Computed values

Formula & Space group & Functional & Result \\
\hline
Ta4Ru & I4/m & r2SCAN & magnetic moment 0.00 μB/formula unit \\
Fe3Co2Pt4 & C2/m & r2SCAN & total magnetization 14.57 μB per formula unit \\